Calculated properties

According to r2SCAN, Sc3AlC2 (space group P63/mmc) has a bulk modulus K of 85 GPa.

At the r2SCAN level, YScMn$_{2}$Si$_{2}$ (space group P4mm, tetragonal) shows a bulk modulus K of 89 GPa.

At the r2SCAN level, Zn3Ga2N4 (space group P63/mmc) shows a bulk modulus K of 168 GPa.

At the r2SCAN level, Sc$_{2}$Rh$_{5}$AlB$_{2}$ (space group P4/mbm, tetragonal) shows a bulk modulus K of 210 GPa.

At the r2SCAN level, LaCo$_{2}$ (space group P6/mmm, hexagonal) shows a bulk modulus K of 88 GPa.

At the r2SCAN level, Gd$_{3}$Ni$_{7}$B$_{2}$ (space group P6$_{3}$/mmc, hexagonal) shows a bulk modulus K of 143 GPa.

At the r2SCAN level, W2ReC3 (space group P-62m) shows a bulk modulus K of 416 GPa.

At the SevenNet-0 (machine-learned potential) level, Nb$_{2}$Sn (space group Cmmm, orthorhombic) shows a bulk modulus K of 140 GPa.

According to r2SCAN, OsSbS (space group P21/c) has a bulk modulus K of 160 GPa.

At the r2SCAN+rVV10 level, Nb$_{2}$CuAl$_{3}$ (space group R$\bar{3}$m, rhombohedral) shows a bulk modulus K of 166 GPa.

According to PET-OMAD-S (machine-learned potential), Hf$_{6}$Ti$_{6}$AlIn$_{3}$ (space group Fmm2, orthorhombic) has a bulk modulus K of 107 GPa.

According to PET-OMat-S (machine-learned potential), Pd8Te (space group I4/mmm) has a bulk modulus K of 154 GPa.

According to r2SCAN+rVV10, C$_{14}$H$_{10}$CuN$_{6}$O$_{4}$ (space group Cc, monoclinic) has a bulk modulus K of 20 GPa.

According to PBEsol, Hg$_{3}$Zn$_{3}$SeTe$_{5}$ (space group P3m1, trigonal) has a bulk modulus K of 46 GPa.

According to r2SCAN+rVV10, Y$_{2}$Cl$_{3}$ (space group C2/m, monoclinic) has a bulk modulus K of 36 GPa.

According to r2SCAN, CdBeSe2 (space group I-42d) has a bulk modulus K of 64 GPa.